Formula & Space group & Theory & Result \\
\hline
Zn₂SeTe & P3m1 & PBEsol & unit cell volume 100.6 Å³; number of formula units Z 1 \\
2H-SnS₂ & - & PBE+D3(BJ) & unit cell volume 67.28 Å³; number of atoms in the cell 3 \\